Calculated properties

With PBEsol, we obtain for YCuOSe [P4/nmm] a frequency of the lowest Γ-point optical mode (negative values denote imaginary frequencies) of 57.43 cm^-1, an average high-frequency dielectric constant of 8.356, an average linear thermal expansion coefficient at 300 K of 15.53 ×10⁻⁶ K⁻¹, an average Grüneisen parameter at 300 K of 1.801, a molar heat capacity at constant pressure and 300 K of 91.36 J/(mol K) and an absolute entropy at 298.15 K of 126.36 J/(mol K).